Simulation summary

At the r2SCAN shifted to the HSE06 gap level, CuMg2TeO6 in P1 shows a direct absorption edge (α = 1 μm⁻¹) of 3.85 eV, a calculated excess of the optical onset over the energy gap of 0.08 eV, a direct absorption edge (α = 10 μm⁻¹) of 3.88 eV, an optical absorption coefficient for vertical transitions at a wavelength of 589 nm of 0.00 per μm and a maximum theoretical PV efficiency for a 0.5-micrometer-thick absorber (direct absorption only) of 0.2 %.

At the r2SCAN level, Y2ZrZn6 in P6/mmm, no. 191 shows an EFG Vzz (Y) of -3.52 ×10²¹ V/m², an Y-site field-gradient asymmetry parameter of 0.00, an EFG Vzz (Zr) of -7.46 ×10²¹ V/m², a Zr-site field-gradient asymmetry parameter of 0.00, a magnitude of CQ(Zr) of 31.7 MHz and a highest NQR transition frequency for Zr of 9.52 MHz.

At the HSE06 + spin-orbit coupling level, n-type conduction in Cu2CdGeTe3S in Cm, no. 8 shows a peak τ-scaled power factor σS²/τ at 600 K under the constraint abs(S) ≥ 100 μV K⁻¹ of 9.7 ×10¹⁰ W/(m K² s).

According to r2SCAN, titanium in Fmmm, no. 69 has a C11 of 137 GPa, a C12 of 123 GPa, a C13 of 71.8 GPa, a C22 of 135 GPa, a C23 of 37.0 GPa and a C33 of 168 GPa.

According to r2SCAN+rVV10, CoAl(110) on ZrO2(210) (polar orthorhombic hafnia structure) has an interfacial spacing d of 1.60 Å.

According to HSE06, Al_Hf in Ba4Hf3O10 in I4/mmm, no. 139 (Wyck. 4e, frac. coords [0, 0, 0.14]) has a (−/+) transition level above the valence band of 0.95 eV and a (−/+) transition level below the conduction band of 4.24 eV.

At the SevenNet-l3i5 (machine-learned potential) level, MnRh4Au in P-1, no. 2 shows a Debye temperature derived from elastic moduli of 313.7 K.

According to r2SCAN+rVV10, Ba3ThSe7 in Imm2, no. 44 has a ⟨q_Bader⟩(Ba) of 1.44 e, a ⟨q_Bader⟩(Th) of 2.23 e and a ⟨q_Bader⟩(Se) of -0.94 e.

In the lab, P (phase not stated) shows a cohesive energy of 314.6 kJ/mol (enthalpy of atomization at 298 K) and a density of 1.83 g/cm³ (293 K). At the r2SCAN+rVV10 level, P in P-3m1 shows an E above hull of 53 meV/atom, an atomization energy per atom of 3.50 eV/atom and a D_calc of 2.38 g/cm^3.

According to r2SCAN+rVV10 with HSE06 band edges, As_Ga in ordered GaSb0.25As0.75 in P-43m, no. 215 (growth conditions most conducive to defect formation) (remark: further charges may be stable) has a defect formation energy of the +2 charge state for EF at the valence band edge of 1.61 eV, a defect formation energy of the +1 charge state for EF at the valence band edge of 1.70 eV and a defect formation energy of the 0 charge state for EF at the valence band edge of 2.15 eV.

At the r2SCAN level, Hf6FeAl2 in P-62m, no. 189 shows a V/N of 19 A^3/atom.

According to HISS, CuInBi in P63mc has a lowest optical-branch frequency at the BZ center (negative for an imaginary mode) of 34.22 cm-1.

At the r2SCAN level, Pu3BiH3 in Pm-3n, no. 223 shows a magnetic moment per atom of 2.6 Bohr magnetons per atom.

According to PBEsol+DMFT, Cr2PdTe6 in P-31m (+1% uniaxial strain along [11-20]) has a maximum PM-phase persistent d-shell moment of 3.142 Bohr magnetons and a largest instantaneous d-electron local moment of 3.398 Bohr magnetons.

According to r2SCAN+rVV10, the (107) surface of NdPt2In7 in I4/mmm has a surface energy σ of 1.2 J m-2.

According to r2SCAN+rVV10, Zr2BiSb in P63/mmc, no. 194 has a formation energy of -0.6 eV/atom.